compound, symmetry, functional, formation enthalpy [eV per atom]
Li1 Se2 Zr1, P-3m1, r²SCAN+rVV10, -1.6
Ag3SiTe4, Pmn21, r²SCAN+rVV10, -0.1
Ag1 F1 O4, C2/m, r²SCAN+rVV10, -0.4
Ag4 Sn1, C2/m, r²SCAN+SOC, 0.0